First-principles data

DFT (r2SCAN) run on Ta2Fe5GaB2 (P4/mbm) finished: unit-cell volume = 221.0 Å³, number of formula units Z = 2
PET-MAD-S 1.6 (machine-learned potential) run on InNbH5 (Imma) finished: unit cell volume (28 atoms) = 268.0 Å³
r2SCANh run on titanium(IV) carbonate (Ti(CO3)2) (P21/c) finished: volume of the conventional unit cell (18 atoms) = 208.1 Å³
r2SCAN+rVV10 run on HgGaAlSe4 (I-4) finished: cell volume V = 353.5 Å³, number of formula units Z = 2
vdW-DF2 run on Sr3Zn (P4/mmm) finished: conventional cell volume = 158.2 Å³, number of formula units Z = 1, volume per atom = 39.55 Å³
DFT (r2SCAN) run on Y2SiAs (Cmcm) finished: volume of the conventional unit cell (Z = 4) = 374.7 Å³
DFT (r2SCAN) run on MgCd3Zn2S6 (P3m1) finished: unit cell volume = 275.5 Å³, number of atoms in the cell = 12, volume per atom = 22.96 Å³
r2SCAN+U run on AgV2O6 (P-1) finished: volume of the conventional unit cell (Z = 1) = 104.3 Å³
PET-MAD-S 1.6 (machine-learned potential) run on SrAu2SnSe2S2 (C2) (remark: doubtful: it relaxed to a cell whose proportions differ from the given one's by over 8%) finished: unit-cell volume (Z = 2) = 443.9 Å³, volume per atom = 27.74 Å³
PET-OMat-S (machine-learned potential) run on Ti2FeCoSb2 (I-42d) finished: volume of the conventional unit cell = 414.5 Å³, number of atoms in the cell = 24
DFT (r2SCAN) run on Na2Pt4Sb3 (Cmce) finished: unit cell volume = 733.7 Å³, number of formula units Z = 4
DFT (r2SCAN) run on CeRu2Ge2 (I4/mmm) finished: unit cell volume (10 atoms) = 182.5 Å³, volume per atom = 18.25 Å³
PET-MAD-S 1.6 (machine-learned potential) run on 21R-SiC (R3m) finished: cell volume V (hexagonal axes) = 434.8 Å³, number of formula units Z = 21
PET-OMat-S (machine-learned potential) run on MgSn2S2Se (Immm) finished: conventional cell volume (Z = 2) = 284.8 Å³, volume per atom = 23.73 Å³
DFT (r2SCAN) run on Zr2Zn16Ga (R3m) finished: cell volume (hexagonal axes) = 844.7 Å³, number of atoms in the cell = 57
MACE-MPA-0 (machine-learned potential) run on Ti2IrCo (R-3m) finished: cell volume V (hexagonal axes, Z = 3) = 172.6 Å³